DFT results

Task: estimate the r2SCAN result for tetragonal intermetallic Zr$_4$CoAg (P4/mmm) (remark: metallic, and in good metals electrons carry most of the heat).
Answer: bulk-to-shear modulus ratio 2.11, P-wave velocity V$_P$ 4.96 km s⁻¹, shear-wave speed c$_s$ 2.67 km s⁻¹, average elastic wave velocity v$_m$ 2.98 km s⁻¹, θ$_D$ 327 K and minimum lattice thermal conductivity κ$_{min}$ 0.78 W/m·K

Task: estimate the r2SCAN result for Pr2Ru2O7 (Fd-3m).
Answer: bulk-to-shear modulus ratio 2.38, P-wave velocity V$_P$ 6.65 km s⁻¹, shear-wave speed c$_s$ 3.45 km s⁻¹, average elastic wave velocity v$_m$ 3.86 km s⁻¹, θ$_D$ 490 K and minimum lattice thermal conductivity κ$_{min}$ 1.4 W/m·K

Task: estimate the r2SCAN result for tetragonal intermetallic V$_2$CrNi$_9$ (P4/mmm) (remark: metallic, and in good metals electrons carry most of the heat).
Answer: bulk-to-shear modulus ratio 2.06, P-wave velocity V$_P$ 6.48 km s⁻¹, shear-wave speed c$_s$ 3.52 km s⁻¹, average elastic wave velocity v$_m$ 3.92 km s⁻¹, θ$_D$ 525 K and minimum lattice thermal conductivity κ$_{min}$ 1.5 W/m·K

Q: What does r2SCAN give for orthorhombic magnesium iron phosphide MgFeP (Pnma) (remark: metallic, and in good metals electrons carry most of the heat)?
A: The bulk-to-shear modulus ratio is 1.40, the P-wave velocity V$_P$ is 6.45 km s⁻¹, the shear-wave speed c$_s$ is 3.90 km s⁻¹, the average elastic wave velocity v$_m$ is 4.31 km s⁻¹, the θ$_D$ is 529 K and the minimum lattice thermal conductivity κ$_{min}$ is 1.3 W/m·K.

Q: What does r²SCAN+U+rVV10 give for monoclinic (O$_2$)Mn$_2$F$_9$ (C2/c)?
A: The bulk-to-shear modulus ratio is 1.97, the P-wave velocity V$_P$ is 4.02 km s⁻¹, the shear-wave speed c$_s$ is 2.21 km s⁻¹, the average elastic wave velocity v$_m$ is 2.46 km s⁻¹, the θ$_D$ is 319 K and the minimum lattice thermal conductivity κ$_{min}$ is 0.89 W/m·K.

Task: estimate the r2SCAN result for tetragonal intermetallic YHfRh$_2$ (P4/mmm) (remark: metallic, and in good metals electrons carry most of the heat).
Answer: bulk-to-shear modulus ratio 3.76, P-wave velocity V$_P$ 4.38 km s⁻¹, shear-wave speed c$_s$ 1.94 km s⁻¹, average elastic wave velocity v$_m$ 2.19 km s⁻¹, θ$_D$ 247 K and minimum lattice thermal conductivity κ$_{min}$ 0.66 W/m·K

Q: What does r2SCAN give for Zr2TiSnO8 (P2)?
A: The bulk-to-shear modulus ratio is 2.51, the P-wave velocity V$_P$ is 7.18 km s⁻¹, the shear-wave speed c$_s$ is 3.66 km s⁻¹, the average elastic wave velocity v$_m$ is 4.10 km s⁻¹, the θ$_D$ is 537 K and the minimum lattice thermal conductivity κ$_{min}$ is 1.6 W/m·K.

Q: What does r2SCAN give for LaCo6Sn6 (P6/mmm) (remark: metallic, and in good metals electrons carry most of the heat)?
A: The bulk-to-shear modulus ratio is 1.75, the P-wave velocity V$_P$ is 4.64 km s⁻¹, the shear-wave speed c$_s$ is 2.64 km s⁻¹, the average elastic wave velocity v$_m$ is 2.94 km s⁻¹, the θ$_D$ is 338 K and the minimum lattice thermal conductivity κ$_{min}$ is 0.82 W/m·K.

Task: estimate the r2SCAN result for tetragonal intermetallic Pt$_9$In$_2$Bi (P4/mmm) (remark: metallic, and in good metals electrons carry most of the heat).
Answer: bulk-to-shear modulus ratio 3.49, P-wave velocity V$_P$ 3.96 km s⁻¹, shear-wave speed c$_s$ 1.80 km s⁻¹, average elastic wave velocity v$_m$ 2.03 km s⁻¹, θ$_D$ 237 K and minimum lattice thermal conductivity κ$_{min}$ 0.65 W/m·K

Q: What does r2SCAN give for orthorhombic intermetallic La$_2$PdPtZn$_4$ (Amm2) (remark: metallic, and in good metals electrons carry most of the heat)?
A: The bulk-to-shear modulus ratio is 3.73, the P-wave velocity V$_P$ is 3.49 km s⁻¹, the shear-wave speed c$_s$ is 1.55 km s⁻¹, the average elastic wave velocity v$_m$ is 1.75 km s⁻¹, the θ$_D$ is 192 K and the minimum lattice thermal conductivity κ$_{min}$ is 0.50 W/m·K.

Q: What does r2SCAN give for monoclinic bismuth titanium tantalum oxide BiTi$_2$TaO$_8$ (C2/m)?
A: The bulk-to-shear modulus ratio is 1.61, the P-wave velocity V$_P$ is 5.31 km s⁻¹, the shear-wave speed c$_s$ is 3.10 km s⁻¹, the average elastic wave velocity v$_m$ is 3.44 km s⁻¹, the θ$_D$ is 438 K and the minimum lattice thermal conductivity κ$_{min}$ is 1.2 W/m·K.

Q: What does r²SCAN+rVV10 give for orthorhombic Y$_4$CTe$_3$ (Cmmm) (remark: metallic, and in good metals electrons carry most of the heat)?
A: The bulk-to-shear modulus ratio is 1.63, the P-wave velocity V$_P$ is 4.72 km s⁻¹, the shear-wave speed c$_s$ is 2.75 km s⁻¹, the average elastic wave velocity v$_m$ is 3.05 km s⁻¹, the θ$_D$ is 306 K and the minimum lattice thermal conductivity κ$_{min}$ is 0.65 W/m·K.